Calculated properties

SrAcGaTiO6 (P21/m) by PBE0 -> total spin moment 0.00 μB per formula unit
MnCoAs (P4/nmm) by DFT-PBE -> total spin moment 0.00 μB per formula unit
VSnS2Se2 (P3m1) by rev-vdW-DF2 (remark: another spin order may be lower) -> total spin moment 1.02 μB per formula unit
MnRhNiSi (F-43m) by RPBE (remark: another spin order may be lower) -> total spin moment 4.30 μB per formula unit
Ba3W2O9 (P6_3/mmc) by DFT-r2SCAN -> total spin moment 0.00 μB per formula unit
Nb2Se (C2/m) by DFT-r2SCAN -> total spin moment 0.00 μB per formula unit
Ga4SiO8 (C2/m) by DFT-HSE06 -> total spin moment 0.00 μB per formula unit
Mg4Cd4Zn7GeSe16 (I-4) by HSEsol -> total spin moment 0.00 μB per formula unit